| compound | space group | theory | result |
|---|---|---|---|
| Sr2CuO3 | Immm | PET-OMat-S (machine-learned potential) | unit cell volume (Z = 2) 178.6 Å³ |
| AlGaSb₂ | No. 160 | AM05 | unit cell volume (hexagonal axes) 352.3 Å³; number of formula units Z 3; volume per atom 29.36 Å³ |
| CdAl4As4Se | Cm | r2SCAN+rVV10 | unit cell volume 472.6 Å³; number of atoms in the cell 20 |
| R-Nb₂O₅ | No. 12 | PBEsol | unit cell volume 193.5 Å³; number of atoms in the cell 14 |
| SnScCuS₃ | No. 36 | r2SCAN | unit cell volume 489.6 Å³; number of atoms in the cell 24 |
| Nd₃SbO₃ | No. 12 | r2SCAN+rVV10 | unit cell volume 581.3 Å³; number of atoms in the cell 28; volume per atom 20.76 Å³ |
| Mg₂Cr₂VO₁₄P₃ | No. 1 | r2SCAN+U | unit cell volume (Z = 1) 219.8 Å³ |
| CoK₃F₆ | No. 225 | PBEsol | unit cell volume 664.9 Å³; number of formula units Z 4 |
| LaFe2P2 | I4/mmm | PBE | unit cell volume 160.4 Å³; number of formula units Z 2 |
| CrSrF₆ | No. 166 | PBEsol | unit cell volume (hexagonal axes) 297.6 Å³; number of formula units Z 3 |
| Ru₃TaO₈ | No. 65 | PBE | unit cell volume (24 atoms) 265.2 Å³ |
| Bi2Mg5NiO9 | Aem2 | r2SCAN+U | unit cell volume 786.1 Å³; number of atoms in the cell 68 |
| Pd₂EuSi | No. 62 | PBE+U | unit cell volume 305.9 Å³; number of formula units Z 4; volume per atom 19.12 Å³ |
| NiCo₂GeSi₂ | No. 123 | MACE-MPA-0 (machine-learned potential) | unit cell volume (Z = 1) 67.78 Å³ |
| ordered Zr₀.₅Ti₀.₅ | No. 51 | r2SCAN | unit cell volume 81.52 Å³; number of atoms in the cell 4; volume per atom 20.38 Å³ |
| Cd₃Zn₂MgO₆ | No. 5 | SevenNet-0+D3(BJ) (machine-learned potential) | unit cell volume (24 atoms) 342.0 Å³ |
| Cu3AuAg6 | C2 | EAM (force field) | unit cell volume 314.3 Å³; number of atoms in the cell 20 |
| Ag₂NiHf₄Te | No. 63 | r2SCAN | unit cell volume 649.9 Å³; number of formula units Z 4 |
| PdLu | No. 63 | PET-MAD-S 1.6 (machine-learned potential) | unit cell volume (Z = 4) 166.4 Å³; volume per atom 20.79 Å³ |
| HfZr5Al3N3 | Cm | r2SCAN | unit cell volume 391.1 Å³; number of atoms in the cell 24 |
| Hg8Cd7PdO16 | P21/c | HSEsol | unit cell volume (64 atoms) 992.0 Å³ |
| AlCo₄Fe | No. 12 | r2SCAN | unit cell volume 137.0 Å³; number of atoms in the cell 12; volume per atom 11.42 Å³ |
| ZrPbO₃ | No. 62 | SevenNet-l3i5 (machine-learned potential) | unit cell volume (20 atoms) 291.5 Å³ |
| IrSrBa₂O₆ | No. 12 | r2SCAN+rVV10 | unit cell volume (Z = 2) 309.6 Å³; volume per atom 15.48 Å³ |
| Si₂GeO₆ | No. 21 | PW91 | unit cell volume 268.2 Å³; number of atoms in the cell 18 |
| Cu2Sn3 | R-3c | LDA | unit cell volume (hexagonal axes, Z = 6) 604.1 Å³ |
| Cu3NbSe3Te | R3m | HSE06 | unit cell volume (hexagonal axes, 24 atoms) 585.5 Å³ |
| WGe2 | I4/mmm | PBE | unit cell volume (6 atoms) 92.55 Å³ |
| Ca₂K₂Ge₂O₇ | No. 162 | r2SCAN | unit cell volume (Z = 1) 188.4 Å³ |
| CsPSO₂ | No. 71 | MACE-MPA-0+D3(BJ) (machine-learned potential) | unit cell volume (20 atoms) 481.9 Å³ |
| ZnNi₂Au | No. 119 | TM | unit cell volume 101.1 Å³; number of formula units Z 2 |
| ZrHfN₂ | No. 123 | PBE | unit cell volume 47.24 Å³; number of formula units Z 1 |